Calculated properties

Ga2CoHf in I4mm, No. 107; r²SCAN; magnetic moment per formula unit 0.00 μB
GdFeO3-type PaNaO3; r²SCAN; magnetic moment per formula unit 0.00 μB
W2Mg4O9 in C2/c, No. 15; r²SCAN+U (remark: the magnetic order is undecided); magnetic moment per formula unit 2.00 μB
Hf7MgSrO16 in P1, No. 1; PBE0; magnetic moment per formula unit 0.00 μB
Ni2Fe in Pnma, No. 62; r²SCAN; magnetic moment per formula unit 4.51 μB
beryllium silicon nitride in P212121, No. 19; r²SCAN; magnetic moment per formula unit 0.00 μB
α-Sr2VO4 in I4/mmm; TPSS (remark: other calculations of this phase find no net moment); magnetic moment per formula unit 0.90 μB
ReTi4Mg3N8 in R-3m, No. 166; r²SCAN; magnetic moment per formula unit 0.79 μB
CrNaSi2O6 in C2/c, No. 15; rVV10 (remark: in its own antiferromagnetic order); magnetic moment per formula unit 0.00 μB
ThBeSbN in P4/nmm; r²SCAN; magnetic moment per formula unit 0.00 μB
MnCe2Li3S6 in C2/m, No. 12; r²SCAN; magnetic moment per formula unit 6.0 μB
Mn5Ni2O12 in P-1, No. 2; PBE; magnetic moment per formula unit 5.00 μB